Computed values

Ba2Mn2O5 (Pbam, No. 55), at a temperature of 300 K by r2SCAN+U -> cubic forces at classical thermal displacements percent of harmonic 16, four phonon percent of heat carrying phonons scattering 4, tunnelling percent of conductivity 5
Mn2V3O8 (C2/m, No. 12), at a temperature of 300 K by r2SCAN+U -> cubic forces at classical thermal displacements percent of harmonic 16, four phonon percent of heat carrying phonons scattering 7, tunnelling percent of conductivity 11
AuIrS2 (R-3m, No. 166), at a temperature of 300 K by DFT-r2SCAN -> cubic forces at classical thermal displacements percent of harmonic 13, four phonon percent of heat carrying phonons scattering 15, tunnelling percent of conductivity 0.00
ZnIn4P4S (R3m), at 300 K by r2SCAN+rVV10 -> cubic forces at classical thermal displacements percent of harmonic 18, four phonon percent of heat carrying phonons scattering 17, tunnelling percent of conductivity 1
β-tantalum oxynitride, at a temperature of 300 K by DFT-r2SCAN -> cubic forces at classical thermal displacements percent of harmonic 11, four phonon percent of heat carrying phonons scattering 2, tunnelling percent of conductivity 1
Al4SiC4 (P63mc), at 600 K by DFT-r2SCAN -> cubic forces at classical thermal displacements percent of harmonic 18, four phonon percent of heat carrying phonons scattering 7, tunnelling percent of conductivity 5
vanadium dioxide (Pbca, No. 61), at a temperature of 600 K by r2SCAN+U (remark: These force constants put the top of the spectrum at 813 cm⁻¹, where frozen waves give 856, so the fit is doubtful) -> cubic forces at classical thermal displacements percent of harmonic 20, four phonon percent of heat carrying phonons scattering 6, tunnelling percent of conductivity 15
CaCu3Ga2Sb2O12 (Pn-3, No. 201), at a temperature of 300 K by DFT-r2SCAN -> cubic forces at classical thermal displacements percent of harmonic 14, four phonon percent of heat carrying phonons scattering 5, tunnelling percent of conductivity 9
Na2Zn(PO4)(OH) (P21/c), at 300 K by DFT-r2SCAN -> cubic forces at classical thermal displacements percent of harmonic 16
BaFe2(P2O7)2 (C2/c, No. 15), at a temperature of 300 K by r2SCAN+U -> cubic forces at classical thermal displacements percent of harmonic 13, four phonon percent of heat carrying phonons scattering 13, tunnelling percent of conductivity 33
MgCrSe2 (P4/mmm, No. 123), at a temperature of 300 K by DFT-r2SCAN -> cubic forces at classical thermal displacements percent of harmonic 21, four phonon percent of heat carrying phonons scattering 14, tunnelling percent of conductivity 2
low-temperature chromium(III) iodide, at a temperature of 600 K by r2SCAN+U+rVV10 -> cubic forces at classical thermal displacements percent of harmonic 25, four phonon percent of heat carrying phonons scattering 14, tunnelling percent of conductivity 7
Ga2MoO6 (P42/mnm, No. 136), at a temperature of 300 K by DFT-r2SCAN -> cubic forces at classical thermal displacements percent of harmonic 15
InMoO4 (P21/c), at 600 K by r2SCAN+U -> cubic forces at classical thermal displacements percent of harmonic 22, four phonon percent of heat carrying phonons scattering 10, tunnelling percent of conductivity 23
Hg2CdTe3 (Cc, No. 9), at a temperature of 300 K by r2SCAN+rVV10 -> cubic forces at classical thermal displacements percent of harmonic 26, four phonon percent of heat carrying phonons scattering 43
Mg2MnF6 (P-31m, No. 162), at a temperature of 300 K by r2SCAN+U -> cubic forces at classical thermal displacements percent of harmonic 19, four phonon percent of heat carrying phonons scattering 7, tunnelling percent of conductivity 5
CaTiN2 (Pmmn), at 600 K by DFT-r2SCAN -> cubic forces at classical thermal displacements percent of harmonic 19, four phonon percent of heat carrying phonons scattering 18, tunnelling percent of conductivity 14
Mg2SeS (I-42d), at 300 K by DFT-r2SCAN -> cubic forces at classical thermal displacements percent of harmonic 21, four phonon percent of heat carrying phonons scattering 9, tunnelling percent of conductivity 1
potassium closo-dodecaborate (Fm-3, No. 202), at a temperature of 600 K by DFT-r2SCAN -> cubic forces at classical thermal displacements percent of harmonic 22
tin(II) sulfide (P-1, No. 2), at a temperature of 300 K by r2SCAN+rVV10 -> cubic forces at classical thermal displacements percent of harmonic 24, four phonon percent of heat carrying phonons scattering 12, tunnelling percent of conductivity 14
AgMnInTe3 (Cm, No. 8), at a temperature of 300 K by r2SCAN+rVV10 -> cubic forces at classical thermal displacements percent of harmonic 25, four phonon percent of heat carrying phonons scattering 32, tunnelling percent of conductivity 3
BaCuCrTe3 (P21/m, No. 11), at a temperature of 600 K by r2SCAN+rVV10 -> cubic forces at classical thermal displacements percent of harmonic 29, four phonon percent of heat carrying phonons scattering 14, tunnelling percent of conductivity 17
ZrTeO5 (C2/c), at 300 K by DFT-r2SCAN -> cubic forces at classical thermal displacements percent of harmonic 13, four phonon percent of heat carrying phonons scattering 5, tunnelling percent of conductivity 4
Sr3GaRhO6 (R-3c, No. 167), at a temperature of 300 K by DFT-r2SCAN -> cubic forces at classical thermal displacements percent of harmonic 15, four phonon percent of heat carrying phonons scattering 9, tunnelling percent of conductivity 21
In3AlAs4 (P-43m, No. 215), at a temperature of 300 K by r2SCAN+rVV10 -> cubic forces at classical thermal displacements percent of harmonic 17, four phonon percent of heat carrying phonons scattering 15, tunnelling percent of conductivity 1
Zr2FeNiSb2 (R3m, No. 160), at a temperature of 600 K by DFT-r2SCAN -> cubic forces at classical thermal displacements percent of harmonic 17, four phonon percent of heat carrying phonons scattering 8, tunnelling percent of conductivity 3
MgFeInO4 (Imma, No. 74), at a temperature of 600 K by r2SCAN+U -> cubic forces at classical thermal displacements percent of harmonic 24, four phonon percent of heat carrying phonons scattering 7, tunnelling percent of conductivity 6
magnesioferrite (magnesium ferrite), at a temperature of 300 K by r2SCAN+U -> cubic forces at classical thermal displacements percent of harmonic 16, four phonon percent of heat carrying phonons scattering 5, tunnelling percent of conductivity 3
SrAl2Se2S2 (Cccm, No. 66), at a temperature of 600 K by r2SCAN+rVV10 -> cubic forces at classical thermal displacements percent of harmonic 24, four phonon percent of heat carrying phonons scattering 13, tunnelling percent of conductivity 12
SrMn(PO4)2 (P-3, No. 147), at a temperature of 600 K by r2SCAN+U -> cubic forces at classical thermal displacements percent of harmonic 19, four phonon percent of heat carrying phonons scattering 27, tunnelling percent of conductivity 38
CaAl2SiN4 (Pmn21, No. 31), at a temperature of 600 K by DFT-r2SCAN -> cubic forces at classical thermal displacements percent of harmonic 18, four phonon percent of heat carrying phonons scattering 5, tunnelling percent of conductivity 4
DyOF (R-3m), at 600 K by DFT-r2SCAN -> cubic forces at classical thermal displacements percent of harmonic 21, four phonon percent of heat carrying phonons scattering 10, tunnelling percent of conductivity 13